DFT results

With PBE, we obtain for V3Re2C (#213) a volume of the unit cell (24 atoms) of 306.2 Å³. Calculations on PbSnSSe (#8) with r²SCAN yield a volume of the unit cell (16 atoms) of 444.1 Å³. Calculations on Hf3V2In (#65) with HSE06 yield a volume of the unit cell (Z = 2) of 238.8 Å³. Calculations on Ta2MoO8 (#35) with PET-OMat-S (machine-learned potential) yield a volume of the unit cell (Z = 2) of 311.2 Å³ and a volume per atom of 14.15 Å³. Calculations on MoIr3 (P63/mmc) with MACE-MPA-0 (machine-learned potential) yield a volume of the unit cell of 116.0 Å³ and a number of formula units Z of 2. With SevenNet-0 (machine-learned potential), we obtain for P4SiSe8 (#216) a volume of the unit cell of 1375 Å³, a number of formula units Z of 4 and a volume per atom of 26.44 Å³. With bond-order (force field), we obtain for Cd4TeSe3 (#215) a volume of the unit cell of 232.7 Å³, a number of formula units Z of 1 and a volume per atom of 29.08 Å³. Calculations on V2Al (#63) with r2SCAN+D3(BJ) yield a volume of the unit cell (12 atoms) of 162.9 Å³.